Crystal & Space group & Theory & Result \\
\hline
Sc5YN6 & C2/m & DFT-PBEsol & cell volume V (24 atoms) 280.2 Å³ \\
BiSiI & P3m1 & r2SCAN+rVV10 & conventional cell volume 209.9 Å³; number of formula units Z 2; volume per atom 34.98 Å³ \\
U2Cu4As5 & I4/mmm & SevenNet-l3i5 (machine-learned potential) & conventional cell volume (22 atoms) 386.5 Å³ \\
tetragonal perovskite BaTiO3 & - & CHGNet 0.3.0 (machine-learned potential) & cell volume 67.25 Å³; number of formula units Z 1 \\
AlIn3N4 & P-43m & DFT-PBEsol & cell volume V (8 atoms) 112.6 Å³; volume per atom 14.07 Å³ \\
Sc3P2 & Pnma & r2SCAN+D3(BJ)-ATM & unit cell volume (Z = 4) 373.0 Å³ \\
VIrGa & Cmcm & DFT-r2SCAN & unit-cell volume (12 atoms) 165.7 Å³; volume per atom 13.81 Å³ \\
SiC & P-6m2 & RPBE+D3 & conventional cell volume (2 atoms) 18.18 Å³ \\
Mg5ScNb5SiO21 & P1 & r2SCANh & unit cell volume 410.5 Å³; number of atoms in the cell 33 \\
CaLa2NiO6 & P2_1/c & DFT-PBE & cell volume 262.2 Å³; number of atoms in the cell 20 \\
YAuIn & P-62m & DFT-r2SCAN & unit cell volume 205.3 Å³; number of atoms in the cell 9 \\
CoNiPd2 & P-6m2 & DFT-r2SCAN & unit cell volume 52.56 Å³; number of atoms in the cell 4 \\
Rb4Na2BiP & P-6m2 & r2SCAN+rVV10 & unit cell volume (8 atoms) 301.5 Å³ \\
Cr8Tc & R-3 & DFT-r2SCAN & unit-cell volume (hexagonal axes) 347.8 Å³; number of atoms in the cell 27 \\
SbCoS3 & P4mm & rev-vdW-DF2 & unit cell volume 96.07 Å³; number of formula units Z 1 \\
Mg2Nb2O7 & C2/m & MACE-MPA-0 (machine-learned potential) & conventional cell volume (22 atoms) 308.8 Å³; volume per atom 14.04 Å³ \\
Hf2Ti2Si3Ge & Pm & SevenNet-l3i5 (machine-learned potential) & unit cell volume 131.9 Å³; number of atoms in the cell 8 \\
TbY3O6 & Ia-3 & DFT-HSE06 & unit cell volume 1194 Å³; number of formula units Z 8 \\
Ca3SbBrCl2 & P4/mmm & PET-OMAD-S (machine-learned potential) & cell volume V (7 atoms) 208.8 Å³ \\
Hf2TiC2 & R-3m & DFT-PBEsol & cell volume (hexagonal axes, Z = 3) 203.6 Å³ \\
TaWMoP3 & R3 & DFT-PBE & conventional cell volume (hexagonal axes, 18 atoms) 270.4 Å³ \\
CoGa2Al6 & Immm & MACE-MPA-0 (machine-learned potential) & conventional cell volume 307.8 Å³; number of atoms in the cell 18; volume per atom 17.10 Å³ \\
Au5Ag4Zn4 & I4/m & DFT-PBEsol & unit-cell volume (Z = 2) 414.2 Å³; volume per atom 15.93 Å³ \\
CaTiOF4 & C2/c & DFT-r2SCAN & conventional cell volume 390.6 Å³; number of atoms in the cell 28 \\